Compound, Symmetry, Theory, Unit-cell volume (Z = 2) [Å³]
HfMoGe4, #12, HSE03, 196.3